First-principles data

## silicon diselenide [I-42d]
r2SCAN+rVV10 results
unit cell volume (12 atoms): 306.7 Å³

## antifluorite Rb2Te [Fm-3m]
r²SCAN results
unit cell volume: 626.8 Å³
number of formula units Z: 4
volume per atom: 52.23 Å³